Crystal, Symmetry, Case, Functional, Result
AcPdSb, #194, -, r²SCAN+rVV10, solar absorptance αs (opaque) 54 %; light transmittance τv of a 10 nm layer 30 %; width of the photon-energy range with hyperbolic dispersion 0.00 eV; mean imaginary part of the interband dielectric function from 800 to 2500 nm 6.7
Co2PdNi2, #139, -, EAM (force field), Hill shear modulus 64.24 GPa; VRH-averaged elastic modulus E 171.5 GPa; elastic constant C11 275.7 GPa; elastic constant C12 94.56 GPa; elastic constant C13 153.0 GPa; elastic constant C33 203.4 GPa
Ti6InBi, Pm-3, -, PBEsol, magnetic moment 0.00 μ_B/atom
Ca2PdCuP2, P-6m2, +2% biaxial strain in the (0001) plane, HSE06, average DOS within approximately ±0.2 eV of the Fermi level 0.151 states/eV per atom
AgBS2, #161, -, r²SCAN, highest polar longitudinal optical phonon frequency 970 cm^-1
InAl2F9, P-3c1, -, r²SCAN, r2SCAN electronic dielectric constant 2.05
EuHfS3, #62, -, r²SCAN, formation enthalpy -2.09 eV per atom
ordered FeSn0.5Si0.5, #123, -, MACE-MPA-0 (machine-learned potential), Hill shear modulus 57.63 GPa; VRH-averaged elastic modulus E 148.5 GPa; elastic constant C11 221.4 GPa; elastic constant C12 97.72 GPa; elastic constant C13 84.33 GPa; elastic constant C33 126.9 GPa
hexagonal BeO(11-20) covered by trigonal Te(10-10), -, -, r²SCAN+rVV10 with HSE06 band edges, Ev(Te) - Ev(BeO) 3.74 eV; Ec(Te) - Ec(BeO) -5.44 eV
Co2Rh5Ir2, #12, -, r²SCAN, principal EFG component Vzz at the Co site 3.24 ×10²¹ V/m²; Co quadrupolar coupling constant CQ (absolute value) 32.9 MHz; position of the highest-frequency peak in the cobalt NQR spectrum 7.02 MHz
C5H9Br3O2, #11, -, r²SCAN+rVV10, formation enthalpy -0.24 eV per atom
NdNiSi2, #63, -, r²SCAN, imaginary part of the dielectric constant due to interband transitions at 3 eV 14; imaginary part of the dielectric constant due to interband transitions at 5 eV 9.5